Simulation summary

Q: What does HSE06 give for a vacant S site in Ba3SnTeS4 (#63) (8g site at (0.23, 0.23, 0.25)) (remark: further charges may be stable)?
A: The transition level (0/+2) above Ev is 0.85 eV and the transition level (0/+2) below Ec is 1.91 eV.

Task: estimate the PBE0 result for the O–Si complex (O_i–Si_Hf) in ordered Hf0.5Zr0.5O2 (#7) (ordered arrangement of the alloy atoms) (remark: some electrons of Si_Hf–O_i(-4) may be the host's own; Si_Hf–O_i(-4) may not be converged).
Answer: transition level (−4/−2) above Ev 5.67 eV

Task: estimate the r2SCAN+rVV10 with HSE06 band edges result for a Cd antisite on the Te site in ordered Mg0.5Cd0.5Te (#160) (on the 3a site, fractional coordinates 0, 0, 0.88).
Answer: double donor level (+1/+2) above Ev 0.99 eV, double donor level (+1/+2) below Ec 1.23 eV, donor level (0/+1) above Ev 1.02 eV, donor level (0/+1) below Ec 1.19 eV, acceptor level (−1/0) above Ev 1.96 eV and acceptor level (−1/0) below Ec 0.26 eV

Q: What does r2SCAN with HSE06 band edges give for a H interstitial in Zr3GeO8 (#121)?
A: The transition level (−1/+1) above Ev is 4.19 eV and the transition level (−1/+1) below Ec is 1.53 eV.

Task: estimate the HSE06 result for O vacancy in Bi2W2O9 (Pbcn) (site 8d at 0.25 0.01 0.41) (remark: further charges may be stable).
Answer: transition level (0/+2) above Ev 2.81 eV and transition level (0/+2) below Ec 0.75 eV

Q: What does DD-RSH-CAM give for C on O's site in ErPO4 (I41/amd) (remark: further charges may be stable; 4f levels left out)?
A: The acceptor level (−1/0) above Ev is 5.72 eV, the acceptor level (−1/0) below Ec is 4.39 eV, the double acceptor level (−2/−1) above Ev is 6.82 eV and the double acceptor level (−2/−1) below Ec is 3.30 eV.

Task: estimate the HSE06 result for a Zn antisite on the Cu site in AgCuZnSnSe4 (#82).
Answer: donor level (0/+1) above Ev 0.79 eV and donor level (0/+1) below Ec 0.00 eV

Task: estimate the r²SCAN result for the Mg–Be complex (Mg_Si–Be_Si) in 4H-silicon carbide (remark: Be_Si–Mg_Si(-4) may not be converged).
Answer: transition level (−4/−3) above Ev 2.28 eV

Task: estimate the DD-RSH-CAM result for an Al atom occupying a Sn lattice site in Sn(SeO3)2 (tin(IV) selenite) (#14) (remark: further charges may be stable).
Answer: acceptor level (−1/0) above Ev 1.64 eV and acceptor level (−1/0) below Ec 5.10 eV

Q: What does HSE06 give for a H interstitial in BaZrN2 (#129) (remark: further charges may be stable)?
A: The transition level (−1/+1) above Ev is 1.99 eV and the transition level (−1/+1) below Ec is 0.08 eV.

Task: estimate the r2SCAN with HSE06 band edges result for interstitial Cd in CdZnO2 (Pna21) (remark: further charges may be stable).
Answer: double donor level (+1/+2) above Ev 1.53 eV, double donor level (+1/+2) below Ec 0.07 eV, donor level (0/+1) above Ev 1.58 eV and donor level (0/+1) below Ec 0.02 eV

Q: What does r2SCAN+rVV10 with HSE06 band edges give for a Sn atom occupying an As lattice site in SbAsSe3 (#62) (remark: further charges may be stable)?
A: The transition level (−1/+1) above Ev is 0.72 eV and the transition level (−1/+1) below Ec is 0.21 eV.

Task: estimate the r2SCAN+rVV10 with HSE06 band edges result for an Al atom occupying a Ge lattice site in orthorhombic germanium selenide.
Answer: donor level (0/+1) above Ev 0.47 eV, donor level (0/+1) below Ec 0.88 eV, acceptor level (−1/0) above Ev 0.87 eV and acceptor level (−1/0) below Ec 0.49 eV

Task: estimate the r2SCAN+rVV10 with HSE06 band edges result for Mg on In's site in CdInAsS (R3m).
Answer: acceptor level (−1/0) above Ev 0.04 eV and acceptor level (−1/0) below Ec 0.88 eV

Task: estimate the HSE06 result for a C atom occupying a Si site in O66.67Si16.67Zr16.67 glass (site average) (remark: this method failed its lab check; a learned potential made the glass; the carrier often lies away from the defect).
Answer: donor level (0/+1) above Ev 0.91 eV, donor level (0/+1) below Ec 4.65 eV, acceptor level (−1/0) above Ev 5.09 eV, acceptor level (−1/0) below Ec 0.47 eV, double acceptor level (−2/−1) above Ev 3.90 eV and double acceptor level (−2/−1) below Ec 1.66 eV

Q: What does HSE06 give for a Be atom occupying a B lattice site in h-boron nitride?
A: The acceptor level (−1/0) above Ev is 0.69 eV and the acceptor level (−1/0) below Ec is 4.87 eV.
In the lab, BN (cubic, F-43m) shows a defect level above the valence band of 0.23 eV (single crystal, for Be, 298 to 873 K, acceptor, activation energy from resistance slope, resistance vs temperature).